Be in 5 nm of Ga20In16N36 was studied in VASP (PBE+U), where its defect level (VBM = 0) equals 0.8178 eV, its energy barrier for electron capture equals 0.112 eV and its log10(τ_SRH) equals -9.23 s. a 400 nm Ga18In18N36 layer (doping level 3E16/cm³) containing C impurities was studied in VASP (HSE06 on PBE+U geometries), where its defect level (VBM = 0) equals 0.8991 eV, its log10(τ_SRH) equals -8.78 s, its open circuit voltage (Voc) equals 1.13 V and its log10 of the current density in the dark equals -11.1 A/cm².